Calculated properties

Compound, Space group, Functional, Result, experimental value
K7Nb(SO4)6, "R-3, No. 148", r2SCAN shifted to the HSE06 gap, long-wavelength refractive index 1.58; electronic contribution to the dielectric constant 2.51; real refractive index (589 nm) 1.61; double refraction at long wavelengths 0.004; optical anisotropy Δn (589 nm) 0.006; Abbe number V_d 33, -
rhenium nitride tetrachloride (ReNCl4), "I4, No. 79", r2SCAN+rVV10 shifted to the HSE06 gap, long-wavelength refractive index 2.49; electronic contribution to the dielectric constant 6.19; real refractive index (589 nm) 3.97; double refraction at long wavelengths 0.346; optical anisotropy Δn (589 nm) 2.071; direct absorption edge (α = 1 μm⁻¹) 2.09 eV, -
RbScTi2O6, C2/c, r2SCAN shifted to the HSE06 gap, long-wavelength refractive index 1.85; electronic contribution to the dielectric constant 3.42; real refractive index (589 nm) 1.89; double refraction at long wavelengths 0.064; optical anisotropy Δn (589 nm) 0.071; Abbe number V_d 29, -
CsVIO6, P312, r2SCAN shifted to the HSE06 gap, long-wavelength refractive index 1.89; electronic contribution to the dielectric constant 3.57; real refractive index (589 nm) 1.96; double refraction at long wavelengths 0.197; optical anisotropy Δn (589 nm) 0.262; Abbe number V_d 14, -
Cs2CoTiS4, "Fddd, No. 70", r2SCAN+rVV10 shifted to the HSE06 gap, long-wavelength refractive index 2.03; electronic contribution to the dielectric constant 4.13; real refractive index (589 nm) 2.12; double refraction at long wavelengths 0.265; optical anisotropy Δn (589 nm) 0.337; Abbe number V_d 15, -
FePO4, C2221, r2SCAN+U shifted to the HSE06 gap, long-wavelength refractive index 1.64; electronic contribution to the dielectric constant 2.71; real refractive index (589 nm) 1.68; double refraction at long wavelengths 0.015; optical anisotropy Δn (589 nm) 0.016; Abbe number V_d 23, "FePO4 (heterosite, Pnma): refractive index = 1.89 (at 589 nm, middle principal value, natural mineral, may contain Mn)"
Ca2Ag3TaO6, C2/m, r2SCAN shifted to the HSE06 gap, long-wavelength refractive index 2.13; electronic contribution to the dielectric constant 4.55; real refractive index (589 nm) 2.22; double refraction at long wavelengths 0.014; optical anisotropy Δn (589 nm) 0.027; Abbe number V_d 17, -
TlCuF2, "P21/m, No. 11", r2SCAN+rVV10 shifted to the HSE06 gap, long-wavelength refractive index 2.02; electronic contribution to the dielectric constant 4.09; real refractive index (589 nm) 2.11; double refraction at long wavelengths 0.152; optical anisotropy Δn (589 nm) 0.196; Abbe number V_d 15, -